First-principles data

Within r2SCAN with HSE06 band edges, Al on Se's site in chalcopyrite AgAlSe2 in I-42d (in the growth that favours it most) is found to have a formation energy with Fermi level at valence band top (charge +2) of 3.02 eV, a formation energy with Fermi level at valence band top (charge +1) of 3.15 eV, a formation energy with Fermi level at valence band top (charge 0) of 4.39 eV, a formation energy with Fermi level at valence band top (charge -1) of 6.06 eV and a formation energy with Fermi level at valence band top (charge -2) of 8.98 eV.